Calculated properties

Nb<sub>3</sub>Si<sub>2</sub>Se<sub>4</sub>S<sub>2</sub>F<sub>6</sub> in P3, scheme: MBD-FI, parts: layers
functional: HSE06+TS
HSE06+TS exfoliation energy: 12.9 meV/Å²